Simulation summary

formula	symmetry	functional	remark	result
Na2TiMoO6	P4/mmm	PET-MAD-S 1.6 (machine-learned potential)	-	unit cell volume 114.6 Å³; number of atoms in the cell 10
NbCuSe₃	R3̄	MACE-MPA-0 (machine-learned potential)	-	volume of the conventional unit cell (hexagonal axes) 613.1 Å³; number of formula units Z 6
chalcopyrite AgInSe2	I-42d	DFT (PBEsol)	-	cell volume 435.7 Å³; number of atoms in the cell 16; volume per atom 27.23 Å³
TaNaS₃	R3c	DFT (PBEsol)	-	volume of the unit cell (hexagonal axes, 30 atoms) 622.7 Å³
In₄AgNi	P4/mmm	HSE06 hybrid DFT	-	unit cell volume (Z = 1) 130.5 Å³
SrSi2	P4332	DFT (PBE)	-	unit-cell volume (Z = 4) 282.5 Å³
NaRb₂CsF₄	Imm2	PET-MAD-S 1.6 (machine-learned potential)	-	unit cell volume 344.5 Å³; number of formula units Z 2
MnMo₂Re	F4̄3m	AM05	not the ground state	unit cell volume 226.5 Å³; number of atoms in the cell 16
Co2Cu2Ni3	P-1	EAM (force field)	-	cell volume V (7 atoms) 78.44 Å³
TaGaO₄	P2₁2₁2	DFT (PBEsol)	-	conventional cell volume (12 atoms) 129.3 Å³
VOBr₂	Immm	DFT-LDA	-	volume of the conventional unit cell (8 atoms) 156.3 Å³
EuO	Fm3̄m	rVV10	-	unit cell volume 129.8 Å³; number of formula units Z 4
Sn4PbSe5	I4/m	DFT (PBEsol)	-	volume of the unit cell 535.0 Å³; number of formula units Z 2
FeRuSi	Cmcm	DFT (PBEsol)	-	volume of the conventional unit cell (Z = 4) 144.0 Å³; volume per atom 12.00 Å³
Zr6AlSiC4	P-6m2	PET-MAD-S 1.6 (machine-learned potential)	-	cell volume 187.8 Å³; number of atoms in the cell 12
Al₂Co₃Nb	P4/mmm	HSE06 hybrid DFT	-	unit cell volume (Z = 1) 71.70 Å³
Zn₄Se₃Te	I4̄2m	DFT (PBEsol)	-	unit-cell volume 377.6 Å³; number of formula units Z 2
Pd4FeNi4	I4/mmm	DFT (PBEsol)	-	conventional cell volume 224.4 Å³; number of atoms in the cell 18
ordered Cs₀.₅Na₀.₅I	P4/nmm	optB86b-vdW	-	unit-cell volume (8 atoms) 369.5 Å³
Cu₃ScO₆	Cmmm	r2SCAN meta-GGA	-	volume of the unit cell (20 atoms) 204.1 Å³; volume per atom 10.21 Å³
NiCoPd₂Ge₂	P6̄m2	DFT (PBEsol)	-	volume of the unit cell 77.67 Å³; number of formula units Z 1
BiSnLa₄ON	Pmn2₁	r2SCAN meta-GGA	-	volume of the conventional unit cell 472.3 Å³; number of atoms in the cell 16
TaInSe₂	P6̄m2	r2SCAN+rVV10	-	volume of the conventional unit cell 93.40 Å³; number of formula units Z 1
FeMn₂O₄	Fd3̄m	r2SCAN meta-GGA	-	cell volume (Z = 8) 599.2 Å³
MgP4	P21/c	HSE06 hybrid DFT	-	unit cell volume 195.0 Å³; number of formula units Z 2
MoLiNaO₄	Pnma	r2SCAN meta-GGA	-	cell volume 382.5 Å³; number of formula units Z 4
ScV7O19	R-3	r2SCAN meta-GGA	-	unit-cell volume (hexagonal axes, Z = 6) 3496 Å³; volume per atom 21.58 Å³
LaBiAl2O6	I-42m	MACE-MPA-0 (machine-learned potential)	-	volume of the unit cell 223.7 Å³; number of atoms in the cell 20; volume per atom 11.18 Å³
MgTiPd4	Cmmm	MS-PBEl	-	cell volume 183.3 Å³; number of formula units Z 2
CaLiTeI	P3̄m1	r2SCAN+rVV10	-	cell volume V (8 atoms) 253.5 Å³
ScRuSi	P-62m	DFT (PBE)	-	volume of the conventional unit cell (9 atoms) 139.9 Å³
Cd₃MgSTe₃	Amm2	HSE06 hybrid DFT	-	unit cell volume 516.8 Å³; number of formula units Z 2